DFT results

## Sc3Ni6Ge2 in Im-3m
r²SCAN results
colour CIELAB (L*): 83
colour CIELAB (a*): 4
colour CIELAB (b*): 8
colour CIELAB (C*): 9

## NdMgGa in P-62m
r²SCAN results
colour CIELAB (L*): 82
colour CIELAB (a*): -4
colour CIELAB (b*): 7
colour CIELAB (C*): 8

## Y6Ir5Au in Immm
r²SCAN results
colour CIELAB (L*): 75
colour CIELAB (a*): 9
colour CIELAB (b*): 16
colour CIELAB (C*): 18

## InGa2Al in P4/mmm
r²SCAN results
colour CIELAB (L*): 97
colour CIELAB (a*): 0.00
colour CIELAB (b*): 0.00
colour CIELAB (C*): 0.00

## ScIrCuSn in F-43m
r²SCAN results
colour CIELAB (L*): 72
colour CIELAB (a*): 4
colour CIELAB (b*): -1
colour CIELAB (C*): 4

## WPd4Ag in Pmmm
r²SCAN results
colour CIELAB (L*): 83
colour CIELAB (a*): 1
colour CIELAB (b*): 0.00
colour CIELAB (C*): 1

## NbRhIrIn in I-4m2
r²SCAN results
colour CIELAB (L*): 78
colour CIELAB (a*): 0.00
colour CIELAB (b*): -3
colour CIELAB (C*): 3

## Ti4Co3Rh in R-3m
r²SCAN results
colour CIELAB (L*): 76
colour CIELAB (a*): 0.00
colour CIELAB (b*): -3
colour CIELAB (C*): 4

## MgCo2Al in P4/mmm
r²SCAN results
colour CIELAB (L*): 80
colour CIELAB (a*): 2
colour CIELAB (b*): 1
colour CIELAB (C*): 2

## YMoGe3 in P63/mmc
r²SCAN results
colour CIELAB (L*): 76
colour CIELAB (a*): -1
colour CIELAB (b*): -4
colour CIELAB (C*): 4

## Pd2Pt2Sn in C2/m
r²SCAN results
colour CIELAB (L*): 82
colour CIELAB (a*): -1
colour CIELAB (b*): 7
colour CIELAB (C*): 8

## YAu4 in I4/m
r²SCAN results
colour CIELAB (L*): 81
colour CIELAB (a*): -3
colour CIELAB (b*): 4
colour CIELAB (C*): 5

## HfNbAg2Ge4 in P4mm
r²SCAN results
colour CIELAB (L*): 81
colour CIELAB (a*): 0.00
colour CIELAB (b*): 4
colour CIELAB (C*): 4

## Zr3PtC in Cmcm
r²SCAN results
colour CIELAB (L*): 78
colour CIELAB (a*): -2
colour CIELAB (b*): 12
colour CIELAB (C*): 12

## LaSn2Sb2 in Cmcm
r2SCAN+rVV10 results
colour CIELAB (L*): 83
colour CIELAB (a*): -1
colour CIELAB (b*): 0.00
colour CIELAB (C*): 1

## NbW2Si6 in C222
r²SCAN results
colour CIELAB (L*): 78
colour CIELAB (a*): -1
colour CIELAB (b*): 2
colour CIELAB (C*): 2

## Mn6AlGe in P4/mmm
r²SCAN results
colour CIELAB (L*): 76
colour CIELAB (a*): 2
colour CIELAB (b*): 3
colour CIELAB (C*): 4

## VW in Pm-3m
r²SCAN results
colour CIELAB (L*): 80
colour CIELAB (a*): 0.00
colour CIELAB (b*): 1
colour CIELAB (C*): 1

## Ta2Nb5W in I4/mmm
r²SCAN results
colour CIELAB (L*): 77
colour CIELAB (a*): 1
colour CIELAB (b*): -1
colour CIELAB (C*): 1

## Hf4AuZn3 in Pmm2
r²SCAN results
colour CIELAB (L*): 73
colour CIELAB (a*): 4
colour CIELAB (b*): 5
colour CIELAB (C*): 6

## Sr2Ca6RhAg in Fm-3m
r²SCAN results
colour CIELAB (L*): 81
colour CIELAB (a*): -3
colour CIELAB (b*): 8
colour CIELAB (C*): 8

## La2TiIr4Si3 in P-4m2
r²SCAN results
colour CIELAB (L*): 73
colour CIELAB (a*): -1
colour CIELAB (b*): -3
colour CIELAB (C*): 3

## La2CoCuC in P4/mmm
r²SCAN results
colour CIELAB (L*): 79
colour CIELAB (a*): -3
colour CIELAB (b*): 9
colour CIELAB (C*): 9

## TiAl5 in P6322
r²SCAN results
colour CIELAB (L*): 82
colour CIELAB (a*): 2
colour CIELAB (b*): 1
colour CIELAB (C*): 2